According to r2SCAN meta-GGA, rhombohedral Ba₃NiO₄ (barium nickel oxide) in R-3c has a volume of the unit cell (hexagonal axes, Z = 6) of 884.4 Å³.